First-principles data

crystal & symmetry & case & theory & remark & result \\
\hline
bismuth monosulfide & Pnma & - & HSE & - & computed smallest direct gap 0.90 eV; computed E_gap with SO coupling 0.22 eV; computed minimum direct band gap with spin-orbit coupling 0.36 eV \\
Sr4Al6MoO16 & I-4m2 & negative charge carriers (e⁻) & HSE06 + SOC & The electrons are so heavy that they may hop rather than move in bands, which the calculation assumes & thermopower at 300 K for a doping level of 1e+18 cm⁻³ -688 μV K⁻¹; thermopower at 300 K for a doping level of 1e+19 cm⁻³ -490 μV K⁻¹; thermopower at 300 K for a doping level of 1e+20 cm⁻³ -293 μV K⁻¹; thermopower at 300 K for a doping level of 1e+21 cm⁻³ -98 μV K⁻¹ \\
Lu2ReC2 & Pnma & - & r²SCAN & - & electric field gradient Vzz at Re -47.3 ×10²¹ V/m²; EFG asymmetry (Re) 0.54; size of the Re NMR quadrupolar coupling CQ 2217 MHz; maximum rhenium nuclear quadrupole resonance (NQR) frequency 632 MHz \\
MoRu4Al3 & P4/mmm & neutral Mo monovacancy, 32-atom cell, from the pure elements & GGA-PBEsol & - & E_form 3.89 eV \\
La3Ni2Pd2Si4 & Immm & - & r²SCAN & - & absorption cross section per unit volume of a small sphere in water from 400 to 700 nm 20 μm²/μm³; absorption cross section per unit volume of a small sphere in water from 700 to 1350 nm 7.7 μm²/μm³ \\
Co2SiP & P21/c & - & r²SCAN & - & formation energy from the elements -0.52 eV/atom \\
CaMgIr2Ga2 & P-3m1 & - & r²SCAN & - & ρ × λ (worst axis) 50.9 ×10⁻¹⁶ Ω m² \\
Lu2Cl3I3 & P-6 & - & r²SCAN & doubtful & hole effective mass (harmonic mean over directions) 0.475 m_e \\
Ti4InC2 & R-3m & - & r²SCAN & - & Ti 3d orbital occupancy per atom 2.8; band center ε_3d − EF of occupied Ti states -2.17 eV; In 5s orbital occupancy per atom 1.2; band center ε_5s − EF of occupied In states -5.65 eV; In 5p orbital occupancy per atom 2.4; band center ε_5p − EF of occupied In states -3.02 eV \\
TaNi2 & Immm & - & r²SCAN & - & bulk modulus B0 232 GPa \\
Nb2V2CN3 & Cmmm & - & MACE-MPA-0 (machine-learned potential) & - & V/N 10.0 Å3/atom \\
CaYAuSe3 & Cmcm & - & r²SCAN & - & electric field gradient Vzz at Ca -1.12 ×10²¹ V/m²; EFG asymmetry (Ca) 0.71; size of the Ca NMR quadrupolar coupling CQ 1.11 MHz; maximum calcium nuclear quadrupole resonance (NQR) frequency 0.225 MHz; electric field gradient Vzz at Y 3.36 ×10²¹ V/m²; EFG asymmetry (Y) 0.20 \\
BaMgAu & P-62m & - & r²SCAN & - & formation energy from the elements -0.56 eV/atom \\
Hf2ZnIn & P4/mmm & - & r²SCAN & - & Hf 5d orbital occupancy per atom 3.3; band center ε_5d − EF of occupied Hf states -1.77 eV; Zn 3d orbital occupancy per atom 9.9; band center ε_3d − EF of occupied Zn states -7.24 eV; In 5s orbital occupancy per atom 1.1; band center ε_5s − EF of occupied In states -6.46 eV \\
orthorhombic chromium monoboride & - & double counting: fixed, bands: r2scan, kelvin: 600 & r2SCAN+DMFT at 600 K with a fixed double counting & - & magnetic-ion share of the DMFT DOS at the gap edge where that share is smaller (0 if gapless or if a wide band sets the gap) 0.00 % \\
I4/mcm TlSe(110) on R-3m MgAl2Se4(0001) & - & - & r2SCAN+rVV10 & - & work per unit area to separate the interface into two free surfaces 0.20 J/m2; smallest cross-interface atomic separation 3.72 Å; dipole-induced potential shift at the interface 0.05 eV \\
La2ZnSn2 & C2/m & - & r²SCAN & - & La 5d orbital occupancy per atom 2.3; band center ε_5d − EF of occupied La states -1.90 eV; La 4f orbital occupancy per atom 0.1; band center ε_4f − EF of occupied La states -1.42 eV; Zn 3d orbital occupancy per atom 9.9; band center ε_3d − EF of occupied Zn states -7.46 eV \\
Ba3GaS4Cl & Pnma & - & r2SCAN+rVV10 & - & ΔE(VB1–VB2) 0.00 eV \\
InGa3Al3N7 & R3m & - & PET-OMAD-S (machine-learned potential) & - & G_VRH 92.42 GPa; polycrystalline Young's modulus (Hill) 236.0 GPa; C11 320.9 GPa; C12 112.3 GPa; C13 86.38 GPa; C33 375.8 GPa \\
Ca3MgNi8 & R3m & - & r²SCAN & - & electric field gradient Vzz at Mg 0.03 ×10²¹ V/m² \\
LiTaTe2 & P63/mmc & - & WC & - & bulk modulus B0 60 GPa \\
Ta4Ru5Ge & P4/mmm & - & r²SCAN & - & Re(ε) at 633 nm 9.5; imaginary relative permittivity (2nk) at 633 nm 21 \\
CaMg2F6 & C2/m & - & r²SCAN & - & 1D u_rms(Ca) at 298 K 0.108 Å; 1D u_rms(Mg) at 298 K 0.084 Å; 1D u_rms(F) at 298 K 0.117 Å \\
MnRuSi & Pnma & - & r²SCAN & - & G 70.9 GPa; Young's modulus E 185 GPa; Poisson's ratio 0.31; D_calc 7.27 g/cm³; hydrostatic bulk modulus 149 GPa; universal anisotropy index A^U 0.72 \\